Simulation summary

the (0001) PtNiF<sub>2</sub> surface (R-3m) (outermost layer F, subsurface Ni and, on the other side, outermost layer Pt, subsurface F) was studied in r2SCAN+rVV10, where its average surface formation energy equals 0.17 J/m^2, its cleavage energy per unit area equals 21.2 meV/Å² and its average isotropic surface stress (positive = tensile) equals 0.1 N/m.
SnZr<sub>5</sub> (Cmmm) was studied in r2SCAN, where its C<sub>11</sub> equals 131 GPa, its C<sub>12</sub> equals 70.5 GPa, its C<sub>13</sub> equals 98.8 GPa, its C<sub>22</sub> equals 136 GPa, its C<sub>23</sub> equals 74.0 GPa and its C<sub>33</sub> equals 132 GPa.
Mn<sub>2</sub>Ag<sub>14</sub>Te<sub>9</sub> (P-1) was studied in r2SCAN+rVV10, where its magnitude of the Mn spin magnetic moment with spin-orbit coupling equals 4.32 μ_B.
C<sub>24</sub>H<sub>18</sub>N<sub>6</sub>O<sub>2</sub> (P-1) was studied in r2SCAN+rVV10, where its N 2p PDOS per atom integrated over occupied states equals 3.5 and its centroid of the occupied N 2p PDOS (E<sub>VBM</sub> = 0) equals -4.60 eV.
Electrons in Zn<sub>3</sub>ScP<sub>3</sub> (P6<sub>3</sub>/mmc) was studied in r2SCAN + SOC (remark: The undoped crystal's own electrons and holes change the coefficient by 10 μV/K or more up to 10¹⁸ per cm³ at 300 K, up to 10¹⁹ at 600 K and up to 10²⁰ at 900 K, and the second set's often at heavier doping and lower temperature too. Those values, of which some even have their sign reversed, hang on the gap, and on giving electrons and holes the same relaxation time. r2SCAN usually makes a gap too narrow), where its Seebeck coefficient (1e+18 cm⁻³ doping, 300 K) equals -621 uV/K, its Seebeck coefficient (1e+19 cm⁻³ doping, 300 K) equals -449 uV/K, its Seebeck coefficient (1e+20 cm⁻³ doping, 300 K) equals -254 uV/K and its Seebeck coefficient (1e+21 cm⁻³ doping, 300 K) equals -72 uV/K.
Within HSE06, IGZO (P2<sub>1</sub>/m) is found to have an atomic volume of 11.7 Å³/atom.
Zn<sub>4</sub>Pt<sub>3</sub>MgLa<sub>2</sub> (P-4m2) was studied in r2SCAN, where its optical absorption per unit volume of a small spherical particle in water between 400 and 700 nm equals 23 μm²/μm³ and its optical absorption per unit volume of a small spherical particle in water between 700 and 1350 nm equals 4.5 μm²/μm³.
Within r2SCAN, YSc2 (Cmcm) is found to have a real part of the dielectric function at 633 nm of -0.88 and an imaginary part of the dielectric constant at a wavelength of 633 nm of 20.
Within r2SCAN, Ga<sub>4</sub>Co<sub>5</sub>V (P4/mmm) is found to have a Ga 4p PDOS per atom integrated over occupied states of 2.4 and a Ga 4p-band center vs. E<sub>F</sub> (occupied states) of -4.51 eV.
Within r2SCAN, Al<sub>4</sub>Pd<sub>5</sub>Hf (P4/mmm) is found to have an average Hf Bader charge of 1.39 e, an average Pd Bader charge of -1.73 e and an average Al Bader charge of 1.81 e.
Within MS-B86bl, CdMg<sub>2</sub>As<sub>2</sub>O<sub>8</sub> (P-1) is found to have a conduction-band effective mass of 0.40 m0.
Within r2SCAN+rVV10, UPb<sub>2</sub>K<sub>3</sub>Se<sub>6</sub> (C2/m) is found to have an E above hull of 0.0 meV per atom, an E<sub>coh</sub> per atom of 3.87 eV per atom, a theoretical density of 5.66 g/cm3 and an E<sub>form</sub> (SOC) of -1.236 eV per atom.
Within PBEsol, Al<sub>3</sub>Ga<sub>3</sub>Sb<sub>4</sub>As<sub>2</sub> (P3m1) (remark: doubtful: the gap is so narrow that the bands may be inverted) is found to have a conduction-band effective mass of 0.07 m0.
HgH<sub>2</sub>S (C2/m) was studied in r2SCAN+rVV10, where its conduction-band effective mass equals 0.29 m0.
Within r2SCAN+rVV10, Ga<sub>2</sub>HgTe<sub>3</sub>Se (P1) is found to have a calculated smallest direct gap of 1.14 eV and a calculated SOC-corrected band gap of 0.90 eV.
TcKF<sub>8</sub> (P4/nmm) was studied in r2SCAN, where its electron effective mass along the c axis equals 3.3 m0.